Computed values

At the r²SCAN+rVV10 with HSE06 band edges level, the sulfur vacancy in Cd(CH₄N₂S)₂(SCN)₂·2H₂O in P1̄ (Wyckoff 2i, x = 0.24, y = 0.66, z = 0.04, at equilibrium with the decomposition phases) (remark: further charges may be stable) shows a defect formation energy at the valence band maximum (q = 0) of 1.33 eV.
At the r²SCAN with HSE06 band edges level, an interstitial molybdenum atom in rhombohedral YOF (Δμ at the growth limit of lowest defect ΔHf) (remark: further charges may be stable) shows a defect formation energy at the valence band maximum (q = +6) of -8.08 eV, a defect formation energy at the valence band maximum (q = +5) of -7.27 eV, a defect formation energy at the valence band maximum (q = +4) of -6.37 eV, a defect formation energy at the valence band maximum (q = +3) of -4.47 eV, a defect formation energy at the valence band maximum (q = +2) of -2.25 eV and a defect formation energy at the valence band maximum (q = +1) of 1.76 eV.
According to r²SCAN with HSE06 band edges, a copper-on-beryllium substitution in B3 BeSe (Δμ at the growth limit of lowest defect ΔHf) (remark: further charges may be stable) has a defect formation energy at the valence band maximum (q = 0) of 0.28 eV and a defect formation energy at the valence band maximum (q = -1) of 1.93 eV.
According to r²SCAN with HSE06 band edges, the chlorine vacancy in AgBiSCl₂ in Cmcm (Δμ at the growth limit of lowest defect ΔHf) (remark: further charges may be stable) has a defect formation energy at the valence band maximum (q = +1) of -0.72 eV and a defect formation energy at the valence band maximum (q = -1) of 2.60 eV.
At the r²SCAN with HSE06 band edges level, an arsenic substitutional in hexagonal diamond Si in P6₃/mmc (Δμ at the growth limit of lowest defect ΔHf) shows a defect formation energy at the valence band maximum (q = +1) of 0.03 eV and a defect formation energy at the valence band maximum (q = 0) of 0.98 eV.
According to r²SCAN with HSE06 band edges, As on S's site in KNbS2 in P63/mmc (in the growth that favours it most) has a defect formation energy at the valence band maximum (q = 0) of 1.27 eV and a defect formation energy at the valence band maximum (q = -1) of 1.33 eV.
According to r²SCAN+rVV10 with HSE06 band edges, an aluminum antisite on the indium site in InAlSb₂ in I4̄2d (Δμ at the growth limit of lowest defect ΔHf) has a defect formation energy at the valence band maximum (q = 0) of 0.06 eV.
At the r²SCAN with HSE06 band edges level, Co on Si's site in tetragonal SiS2 in I-42d (in the growth that favours it most) shows a defect formation energy at the valence band maximum (q = +2) of 1.35 eV, a defect formation energy at the valence band maximum (q = +1) of 1.24 eV, a defect formation energy at the valence band maximum (q = 0) of 1.86 eV, a defect formation energy at the valence band maximum (q = -1) of 3.36 eV, a defect formation energy at the valence band maximum (q = -2) of 6.01 eV and a defect formation energy at the valence band maximum (q = -3) of 10.73 eV.
At the r²SCAN with HSE06 band edges level, a phosphorus-on-silicon substitution in Na₂BeSiO₄ in P2₁/c (Δμ at the growth limit of lowest defect ΔHf) (remark: further charges may be stable) shows a defect formation energy at the valence band maximum (q = +1) of -3.38 eV and a defect formation energy at the valence band maximum (q = -1) of 8.58 eV.
According to r²SCAN with HSE06 band edges, a germanium antisite on the calcium site in titanite-type CaGe₂O₅ in C2/c (Δμ at the growth limit of lowest defect ΔHf) (remark: further charges may be stable) has a defect formation energy at the valence band maximum (q = +2) of -2.35 eV, a defect formation energy at the valence band maximum (q = +1) of -0.42 eV and a defect formation energy at the valence band maximum (q = 0) of 1.18 eV.
According to r²SCAN+rVV10 with HSE06 band edges, an arsenic-on-tellurium substitution in InSiTe in R3̄m (Δμ at the growth limit of lowest defect ΔHf) has a defect formation energy at the valence band maximum (q = 0) of 0.90 eV and a defect formation energy at the valence band maximum (q = -1) of 0.93 eV.
At the r²SCAN+rVV10 with HSE06 band edges level, C on As's site in Ga4SbAs3 in P-43m (in the growth that favours it most) shows a defect formation energy at the valence band maximum (q = 0) of 2.06 eV and a defect formation energy at the valence band maximum (q = -1) of 2.09 eV.
According to r²SCAN+rVV10 with HSE06 band edges, a praseodymium-on-cadmium substitution in Cu₂CdGeTe₄ in I4̄2m (Δμ at the growth limit of lowest defect ΔHf) has a defect formation energy at the valence band maximum (q = +1) of 1.29 eV, a defect formation energy at the valence band maximum (q = 0) of 1.96 eV and a defect formation energy at the valence band maximum (q = -1) of 3.02 eV.